DFT results

[r2SCAN] Ti₄Fe₅Al [P4/mmm], iron-57 Mössbauer spectra: mean isomer shift against α-iron = -0.18 mm/s